First-principles data

When ordered GeTe0.5Se0.5 [Pm, monoclinic] is calculated with HSE06 + spin-orbit coupling, the electron mass in the lightest direction is 0.14 m_e, the electron mass in the heaviest direction is 0.33 m_e, the electron density of states mass is 0.29 m_e, the effective density of conduction states at 300 K is 3.9e+18 per cm³, the hole mass is 0.10 m_e and the hole mass in the lightest direction is 0.081 m_e.